{"formula": "Sc15OsMo8O48", "sg": "Fmm2", "xc": "r²SCAN", "density [g/cm³]": 4.76, "energy above competing phases [meV/atom]": 57, "cohesive energy [eV/atom]": 6.42}